| Crystal | Space group | Theory | Remark | Result |
|---|---|---|---|---|
| trigonal V₃MoSe₂Te₆ | P3m1, no. 156 | rVV10 | - | unit-cell volume (Z = 1) 301.7 Å³ |
| monoclinic Zn₃In₃As₂PTe₃ | Cm, no. 8 | r2SCAN | - | unit-cell volume 674.0 Å³; number of formula units Z 2 |
| NiIn2 | I4/mmm | PBE | - | unit-cell volume 117.8 Å³; number of formula units Z 2 |
| SrSn2Cl6 | P3 | r2SCAN+rVV10 | - | unit-cell volume (9 atoms) 228.6 Å³; volume per atom 25.40 Å³ |
| rhombohedral yttrium iron boride Y₂FeB | R3m, no. 160 | r2SCAN+rVV10 | - | unit-cell volume (hexagonal axes, Z = 3) 243.5 Å³; volume per atom 20.29 Å³ |
| cubic magnesium zinc oxide Mg₃ZnO₄ | Pm3̄m, no. 221 | SCAN | - | unit-cell volume 75.16 Å³; number of formula units Z 1 |
| hexagonal Mn-Cu-Ga compound MnCuGa | P6₃/mmc, no. 194 | r2SCAN | - | unit-cell volume 82.56 Å³; number of formula units Z 2 |
| orthorhombic Nb₂Co₂GeSi | Pmc2₁, no. 26 | PBEsol | - | unit-cell volume 160.5 Å³; number of atoms in the cell 12 |
| rhombohedral magnesium zinc telluride Mg₄ZnTe₅ | R3m, no. 160 | r2SCAN+D4 | - | unit-cell volume (hexagonal axes) 970.1 Å³; number of formula units Z 3 |
| rhombohedral CdAl₄P₄Te | R3m, no. 160 | LDA | - | unit-cell volume (hexagonal axes) 663.7 Å³; number of formula units Z 3 |
| cubic Al-Ru compound Al₂Ru | Fm3̄m, no. 225 | BLYP | - | unit-cell volume (12 atoms) 215.0 Å³ |
| tetragonal Ni-Ir compound Ni₃₁Ir | I4/mmm, no. 139 | r2SCAN | - | unit-cell volume 682.2 Å³; number of formula units Z 2 |
| orthorhombic Sn₂SiGeTe₈ | Pmmm, no. 47 | PET-OMat-S (machine-learned potential) | - | unit-cell volume (12 atoms) 403.5 Å³ |
| MgZnAl4O8 | F-43m | r2SCAN | - | unit-cell volume (56 atoms) 528.1 Å³ |
| MgAlPS | R3m | r2SCAN | - | unit-cell volume (hexagonal axes, Z = 3) 258.1 Å³; volume per atom 21.51 Å³ |
| trigonal gallium aluminum phosphide Ga₂AlP₃ | P3m1, no. 156 | PET-OMAD-S (machine-learned potential) | - | unit-cell volume (Z = 1) 121.4 Å³; volume per atom 20.23 Å³ |
| monoclinic strontium calcium nitride SrCaN₂ | C2/m, no. 12 | r2SCAN | - | unit-cell volume 317.8 Å³; number of formula units Z 4 |
| trigonal strontium indium cadmium antimonide SrInCdSb₂ | P3m1, no. 156 | MACE-MPA-0 (machine-learned potential) | - | unit-cell volume (5 atoms) 165.1 Å³ |
| Ti2NbN3 | Immm | vdW-DF-cx | - | unit-cell volume 118.4 Å³; number of formula units Z 2 |
| monoclinic lithium niobium oxide LiNbO₃ | C2/m, no. 12 | MACE-MPA-0 (machine-learned potential) | - | unit-cell volume 253.3 Å³; number of formula units Z 4 |
| tetragonal BaCaSr₄In₂O₂ | I4/mmm, no. 139 | r2SCAN | - | unit-cell volume 559.9 Å³; number of atoms in the cell 20; volume per atom 27.99 Å³ |
| tetragonal magnesium nickel oxide MgNi₂O₄ | I4₁/a, no. 88 | PBEsol | - | unit-cell volume 275.4 Å³; number of atoms in the cell 28 |
| monoclinic CaTlSbBr₂Cl₄ | C2, no. 5 | r2SCAN | - | unit-cell volume (18 atoms) 614.2 Å³ |
| monoclinic ordered Hf₀.₂₅Ti₀.₇₅O₂ | Cm, no. 8 | MACE-MPA-0 (machine-learned potential) | - | unit-cell volume (24 atoms) 311.7 Å³; volume per atom 12.99 Å³ |
| orthorhombic V-Mo-W compound V₄Mo₃W | Fmmm, no. 69 | PBEsol | - | unit-cell volume 453.2 Å³; number of formula units Z 4 |
| orthorhombic manganese titanium oxide Mn₂TiO₅ | Cmcm, no. 63 | r2SCAN+U | - | unit-cell volume 371.2 Å³; number of formula units Z 4; volume per atom 11.60 Å³ |
| triclinic BaB₂SiTe₆ | P1, no. 1 | PET-MAD-S 1.6 (machine-learned potential) | - | unit-cell volume (10 atoms) 292.5 Å³; volume per atom 29.25 Å³ |
| ZnBe3P2N6 | P1 | r2SCAN | - | unit-cell volume 101.3 Å³; number of atoms in the cell 12 |
| Cd2Mg4Se3Te3 | P3m1 | HSE06 | - | unit-cell volume (Z = 1) 366.7 Å³; volume per atom 30.56 Å³ |
| rhombohedral niobium vanadium sulfide Nb₂VS₃ | R32, no. 155 | TM | - | unit-cell volume (hexagonal axes, 18 atoms) 264.0 Å³ |
| monoclinic iridium cobalt germanide IrCoGe₂ | P2₁, no. 4 | PBE | - | unit-cell volume 113.1 Å³; number of atoms in the cell 8; volume per atom 14.14 Å³ |
| monoclinic InAl₃N₃Sb | Pm, no. 6 | SevenNet-0 (machine-learned potential) | doubtful: it relaxed to a cell whose proportions differ from the given one's by over 8% | unit-cell volume (Z = 1) 135.5 Å³ |